DFT results

r2SCAN gives TiMoB (Cmcm) an interband ε2 (0.5 eV) of 31, an interband ε2 (0.75 eV) of 32, an interband ε2 (1 eV) of 27, an interband ε2 (1.25 eV) of 31, an interband ε2 (1.5 eV) of 31 and an interband ε2 (2 eV) of 26.
HSE06 predicts that Ba5Y8Mn4O21 (I4/m) has an electronic permittivity of 4.04, a refractive index of 2.01, a birefringence of 0.019, a reflectance below the gap of 0.113 and an electronic polarisability of 66.5 Å³ per formula unit.